Compound & Symmetry & Method & Remark & Result \\
\hline
BaMgPt2In & I-4m2 & r2SCAN & metallic, and in good metals electrons carry most of the heat & Wiedemann–Franz estimate of κ$_{e}$ at room temperature 43 W/m·K; Pugh ratio (K/G) 3.21; longitudinal sound velocity 3.43 km s⁻¹; transverse speed of sound 1.61 km s⁻¹; mean sound velocity v$_{m}$ 1.81 km s⁻¹; characteristic Debye temperature Θ 188 K; κ$_{min}$ 0.45 W/m·K \\
YZrN$_{2}$ & R$\bar{3}$m & r2SCAN & metallic, and in good metals electrons carry most of the heat & Wiedemann–Franz estimate of κ$_{e}$ at room temperature 53 W/m·K; Pugh ratio (K/G) 1.38; longitudinal sound velocity 8.04 km s⁻¹; transverse speed of sound 4.88 km s⁻¹; mean sound velocity v$_{m}$ 5.39 km s⁻¹; characteristic Debye temperature Θ 680 K; κ$_{min}$ 1.8 W/m·K \\
Ca$_{2}$PtAg & P2$_{1}$/m & r2SCAN & metallic, and in good metals electrons carry most of the heat & Wiedemann–Franz estimate of κ$_{e}$ at room temperature 67 W/m·K; Pugh ratio (K/G) 2.27; longitudinal sound velocity 3.59 km s⁻¹; transverse speed of sound 1.89 km s⁻¹; mean sound velocity v$_{m}$ 2.12 km s⁻¹; characteristic Debye temperature Θ 217 K; κ$_{min}$ 0.49 W/m·K \\
Ca$_{4}$Cu & C2/m & r2SCAN & metallic, and in good metals electrons carry most of the heat & Wiedemann–Franz estimate of κ$_{e}$ at room temperature 33 W/m·K; Pugh ratio (K/G) 2.79; longitudinal sound velocity 3.80 km s⁻¹; transverse speed of sound 1.87 km s⁻¹; mean sound velocity v$_{m}$ 2.10 km s⁻¹; characteristic Debye temperature Θ 192 K; κ$_{min}$ 0.39 W/m·K \\
Zr$_{6}$C$_{5}$N & C2/m & r2SCAN & metallic, and in good metals electrons carry most of the heat & Wiedemann–Franz estimate of κ$_{e}$ at room temperature 45 W/m·K; Pugh ratio (K/G) 1.30; longitudinal sound velocity 8.50 km s⁻¹; transverse speed of sound 5.24 km s⁻¹; mean sound velocity v$_{m}$ 5.78 km s⁻¹; characteristic Debye temperature Θ 733 K; κ$_{min}$ 1.9 W/m·K \\
Tm$_{3}$Ni$_{6}$Ga$_{2}$ & Im$\bar{3}$m & r2SCAN & metallic, and in good metals electrons carry most of the heat & Wiedemann–Franz estimate of κ$_{e}$ at room temperature 9.7 W/m·K; Pugh ratio (K/G) 1.87; longitudinal sound velocity 4.52 km s⁻¹; transverse speed of sound 2.52 km s⁻¹; mean sound velocity v$_{m}$ 2.81 km s⁻¹; characteristic Debye temperature Θ 337 K; κ$_{min}$ 0.87 W/m·K \\
Mg$_{2}$Ti$_{4}$CN & P$\bar{3}$m1 & r2SCAN & metallic, and in good metals electrons carry most of the heat & Wiedemann–Franz estimate of κ$_{e}$ at room temperature 28 W/m·K; Pugh ratio (K/G) 1.58; longitudinal sound velocity 7.41 km s⁻¹; transverse speed of sound 4.34 km s⁻¹; mean sound velocity v$_{m}$ 4.81 km s⁻¹; characteristic Debye temperature Θ 581 K; κ$_{min}$ 1.5 W/m·K \\
Ti3P-type Ta$_{3}$Si & - & r2SCAN & metallic, and in good metals electrons carry most of the heat & electronic thermal conductivity at room temperature from the Wiedemann–Franz law (PBEsol) 5.5 W/m·K; Pugh ratio (K/G) 2.31; longitudinal sound velocity 4.97 km s⁻¹; transverse speed of sound 2.60 km s⁻¹; mean sound velocity v$_{m}$ 2.91 km s⁻¹; characteristic Debye temperature Θ 339 K; κ$_{min}$ 0.86 W/m·K \\